* Mo<sub>3</sub>Ta<sub>2</sub>N<sub>5</sub> [P-6m2, hexagonal]: hybrid DFT (HSE06) atomic volume 10.2 Å^3/atom